Calculated properties

| crystal | symmetry | method | result |
|---|---|---|---|
| Ga4AlP5 | #82 | PET-OMAD-S (machine-learned potential) | cell volume V 403.6 Å³; number of atoms in the cell 20 |
| Ti2NbC2N | I4mm | DFT-PBEsol | cell volume V (Z = 2) 121.5 Å³ |
| Rb3ClBr2 | #71 | r²SCAN+D3(BJ) | cell volume V 464.6 Å³; number of atoms in the cell 12 |
| Ir5Cd2GaB2 | #127 | DFT-r2SCAN | cell volume V (20 atoms) 269.4 Å³ |
| Ag10SiGe | #44 | MS-B86bl | cell volume V 405.0 Å³; number of formula units Z 2 |
| Ba3Ag2Al7 | #166 | DFT-r2SCAN | cell volume V (hexagonal axes) 853.6 Å³; number of atoms in the cell 36 |
| Na4LiV2MnH12 | #123 | r²SCAN+rVV10 | cell volume V (20 atoms) 203.0 Å³ |
| InGa3O6 | #8 | GFN1-xTB (tight binding) | cell volume V 237.1 Å³; number of formula units Z 2 |